DFT results

## Sr2SnGeSe4 (P2/m)
r2SCAN+rVV10 results
bulk modulus B: 52 GPa

## LuCsS2 (P63/mmc)
r2SCAN+rVV10 results
number of 5p electrons per cesium atom in filled states: 5.9
barycentre of the filled part of the Cs 5p band referenced to the valence band edge E_v: -8.17 eV
number of 5d electrons per lutetium atom in filled states: 1.8
number of 4f electrons per lutetium atom in filled states: 14
barycentre of the filled part of the Lu 4f band referenced to the valence band edge E_v: -3.54 eV
number of 3p electrons per sulfur atom in filled states: 4.9

## monoclinic ZrO2, La_{Zr}-La_{Zr}
PBE0 results
remark: the host may rearrange around La_Zr–La_Zr(+2); the host may rearrange around La_Zr–La_Zr(0)
(2+/0) CTL above the VBM: 0.68 eV

## AlIn2Mg9 (P4/mmm)
r2SCAN results
d_NN(Mg–Al): 3.08 angstrom
distance between nearest magnesium atoms: 3.08 angstrom
d_NN(Mg–In): 3.13 angstrom

## GaCu2Pd5 (Pbam)
r2SCAN results
unscreened free-carrier plasma energy ħω_p: 4.40 eV
minimum unscreened plasma energy over polarizations: 4.00 eV
plasmonic quality factor −ε_1/ε_2 at 633 nm: 0.46
solar absorptance at zero transmittance: 34 %
visible light transmittance of a 10 nm film: 27 %
hyperbolic spectral bandwidth Δ(ħω): 0.00 eV

## Al3InN3As (Cm)
PBEsol results
volumetric mass density: 3.962 g/cc
mean NN distance: 1.968 angstrom
β angle of the conventional unit cell: 115.0 °

## CrWY2C3 (Cm)
r2SCAN results
magnitude of the spin contribution to the chromium magnetic moment in the presence of SOC: 0.87 μB
net μ_spin (SOC): 0.87 μB per formula unit

## c-Na3PSe4
r2SCAN results
electron effective mass for density of states calculations: 0.54 m0
N_C (300 K): 1e+19 per cm³
energy separation to the next conduction band: 2.22 eV
hole mass: 1.1 m0
valence-band density-of-states effective mass: 2.2 m0
hole effective density of states (Nv) at 300 K: 8.3e+19 per cm³

## CrNa2Br4 (C2/m)
r2SCAN+U+rVV10 results
electron effective mass for density of states calculations: 4.6 m0
N_C (300 K): 2.5e+20 per cm³
CB1–CB2 separation within the CBM spin channel: 2.11 eV
hole mass: 7.3 m0
valence-band density-of-states effective mass: 6.3 m0
hole effective density of states (Nv) at 300 K: 4e+20 per cm³

## Ba4ScO4 (I4/m)
PBEsol results
volumetric mass density: 5.87 g/cc
energy relative to the most stable decomposition products: 190 meV per atom
total DOS at the Fermi energy: 0.40 per eV per atom

## In2BNAs2 (Cm)
HSE06 results
N(E) within ~0.2 eV of E_F: 0.021 states/eV per atom

## InTi3O (Imma)
r2SCAN results
ρλ figure of merit along the worst transport axis: 86.1 ×10⁻¹⁶ Ω m²

## GaNiTm (Pnma)
r2SCAN results
critical temperature T_c (Coulomb pseudopotential μ* = 0.10, 4f moments excluded): 1.1 K
critical temperature T_c (Coulomb pseudopotential μ* = 0.16, 4f moments excluded): 0.28 K

## spinel Sc2ZnS4
HSE06 + spin-orbit coupling results
intrinsic electrical conductivity divided by the relaxation time at 900 K: 0.00042 ×10¹⁸ per Ω m s

## Na2MgHfSe4 (P2/m)
r2SCAN shifted to the HSE06 gap results
calculated absorption edge offset above E_g: 0.05 eV
direct optical absorption onset E_onset at 10 μm⁻¹: 3.10 eV
α_direct at λ = 589 nm: 3.6 per μm
ideal solar cell efficiency for a 0.5 μm thick absorber with direct absorption only: 23.9 %

## (010)-oriented Ag6Au2Sb surface (Immm), 13.0 Å film
WC results
N(E) within ~0.2 eV of E_F: 0.319 states/eV per atom

## a-Co–Fe–Si–B (53 at.% Co, 27 at.% Fe, 8 at.% Si and 12 at.% B)
r2SCAN results
remark: a learned potential made the glass
gravimetric density: 7.845 g/cc
mean coordination number ⟨r⟩: 12.325
average bond distance: 2.471 angstrom
energy of formation ΔE_f: -0.025 eV atom⁻¹

## MoPO4F (C2/m)
r2SCAN+U results
pressure coefficient of the band gap dE_g/dP: 28.4 meV/GPa
calculated derivative of the band gap with respect to ln V: -1.74 eV
calculated slope of the minimum direct gap vs. ln(V/V_0): -1.18 eV
logarithmic volume derivative of the magnetic moment: 0.00
bulk modulus: 61.4 GPa

## Sn2Sc3N4 (R-3m)
PBEsol results
N(E) within ~0.2 eV of E_F: 0.291 states/eV per atom

## ZrCdF6 (Fm-3m), p-type conduction
r2SCAN + spin-orbit coupling results
peak thermoelectric power factor per relaxation time at 300 K: 56 ×10¹⁰ W/(m K² s)
peak thermoelectric power factor per relaxation time at 600 K: 89 ×10¹⁰ W/(m K² s)
peak thermoelectric power factor per relaxation time at 900 K: 99 ×10¹⁰ W/(m K² s)

## Tl3UGe2Se6 (C2/m)
r2SCAN+rVV10 results
net spin moment: 0.00 Bohr magnetons per atom

## Sn2Cd2S3Se (R3m), on the lattice of Pb2Sn2S3Se
r2SCAN results
softest optical mode frequency at q = 0 (negative if unstable): -30.35 1/cm

## Ru2NiSr6O12 (C2/m), at 600 K
r2SCAN+U results
cubic force at classical thermal amplitudes (% of harmonic): 22
percentage contribution of four-phonon processes to the scattering of heat-carrying phonons: 21

## Ba2SiAsP (Pmmn)
r2SCAN+rVV10 results
number of 5p electrons per barium atom in filled states: 6.0
occupied Ba 5p band center relative to the Fermi level: -13.76 eV
number of 3p electrons per silicon atom in filled states: 3.0
number of 4s electrons per arsenic atom in filled states: 1.7
occupied As 4s band center relative to the Fermi level: -10.41 eV
number of 4p electrons per arsenic atom in filled states: 4.5